Calculated properties

Calculations on CoRbF4 (space group P4/mmm, tetragonal) with r2SCAN+U yield a unit cell volume (12 atoms) of 188.2 Å³. Calculations on NiCo2Fe (space group P4/mmm, tetragonal) with PET-OMat-S (machine-learned potential) yield a unit cell volume (Z = 1) of 44.04 Å³. With r2SCAN+D3(BJ)-ATM, we obtain for Sc3BiS2Te4 (space group R3m, rhombohedral) a unit cell volume (hexagonal axes, 30 atoms) of 850.9 Å³. Calculations on In5Ti4Zn (space group P4/mmm, tetragonal) with r2SCAN meta-GGA yield a unit cell volume (10 atoms) of 191.2 Å³. With r2SCAN meta-GGA, we obtain for In4N2PAs (space group Pm, monoclinic) a unit cell volume of 167.4 Å³ and a number of formula units Z of 1. Calculations on HgAt2 (space group P42/nmc, tetragonal) with r2SCAN+D3(BJ) yield a unit cell volume of 262.8 Å³ and a number of atoms in the cell of 6. With r2SCAN+rVV10, we obtain for Tm3Sb (space group P42/n, tetragonal) a unit cell volume (Z = 8) of 887.4 Å³ and a volume per atom of 27.73 Å³. With r2SCAN+rVV10, we obtain for Tl2ThTe3 (space group C2/m) a unit cell volume of 885.1 Å³ and a number of formula units Z of 4. With r2SCAN meta-GGA, we obtain for Hf2SbAs (space group Amm2) a unit cell volume of 508.6 Å³ and a number of formula units Z of 6. Calculations on Sn2Au3Ni3 (space group Amm2, orthorhombic) with vdW-DF-cx yield a unit cell volume (Z = 2) of 252.4 Å³. Calculations on vacancy-ordered double perovskite MnRb2Cl6 (space group Fm-3m, cubic) with DFT (PBE) yield a unit cell volume of 1045 Å³, a number of formula units Z of 4 and a volume per atom of 29.02 Å³. Calculations on MoTiGe4 (space group C2/m, monoclinic) with HSE06 hybrid DFT yield a unit cell volume of 183.4 Å³ and a number of formula units Z of 2. Calculations on Rh5Ti (space group Cmmm, orthorhombic) with HSE06 hybrid DFT yield a unit cell volume (Z = 2) of 164.4 Å³. With r2SCAN meta-GGA, we obtain for Rh2Li2H3 (space group Cmmm, orthorhombic) a unit cell volume of 114.4 Å³, a number of formula units Z of 2 and a volume per atom of 8.170 Å³. Calculations on AlMg2NaS4 (space group I-42m, tetragonal) with r2SCAN+rVV10 yield a unit cell volume of 358.6 Å³ and a number of atoms in the cell of 16. With DFT (PBEsol), we obtain for RuIrCuAg (space group P4mm) a unit cell volume (Z = 1) of 55.67 Å³. With r2SCAN meta-GGA, we obtain for IrSrF7 (space group C2/m, monoclinic) a unit cell volume (Z = 4) of 526.3 Å³. With DFT-LDA, we obtain for TaSiCSn (space group P3m1, trigonal) a unit cell volume (Z = 3) of 192.4 Å³. With r2SCAN meta-GGA, we obtain for Ga3Ir3TiHf2Mg3 (space group Imm2, orthorhombic) a unit cell volume of 378.4 Å³ and a number of formula units Z of 2. With SevenNet-0 (machine-learned potential), we obtain for Nb5Ta4 (space group P-3m1, trigonal) a unit cell volume of 164.7 Å³ and a number of atoms in the cell of 9. Calculations on CoTcTi2 (space group Fm-3m, cubic) with r2SCAN meta-GGA yield a unit cell volume (16 atoms) of 222.6 Å³. With r2SCAN+U, we obtain for Mn8Ca5Sr3O23 (space group Pm, monoclinic) a unit cell volume (Z = 1) of 432.1 Å³. With r2SCAN+U, we obtain for CoFe2V3P6O24 (space group P1, triclinic) a unit cell volume (Z = 1) of 430.6 Å³. With r2SCAN+rVV10, we obtain for TiTaAuC (space group R3m) a unit cell volume (hexagonal axes, 12 atoms) of 170.2 Å³ and a volume per atom of 14.19 Å³. With optB88-vdW, we obtain for HgCl2 (space group P3m1) a unit cell volume (Z = 3) of 232.6 Å³. Calculations on cubic Rb2S with revPBE yield a unit cell volume (Z = 4) of 508.3 Å³ and a volume per atom of 42.36 Å³. Calculations on Pd7Ti (space group Fm-3m, cubic) with HSE06 hybrid DFT yield a unit cell volume (Z = 4) of 475.2 Å³ and a volume per atom of 14.85 Å³. Calculations on MoCr2O6 (space group P42/mnm, tetragonal) with r2SCAN+U yield a unit cell volume (18 atoms) of 185.8 Å³. With DFT (PBEsol), we obtain for Sn3Si2 (space group I41/amd) a unit cell volume of 564.8 Å³, a number of formula units Z of 4 and a volume per atom of 28.24 Å³. Calculations on NbZrCl6 (space group Fm-3m, cubic) with RPBE yield a unit cell volume (32 atoms) of 979.1 Å³ and a volume per atom of 30.60 Å³. With DFT-LDA, we obtain for NaCs2NF6 (space group Fm-3m, cubic) a unit cell volume of 577.7 Å³ and a number of formula units Z of 4. Calculations on Ta3WSe8 (space group Cmmm) with DFT (PBEsol) yield a unit cell volume (24 atoms) of 533.5 Å³.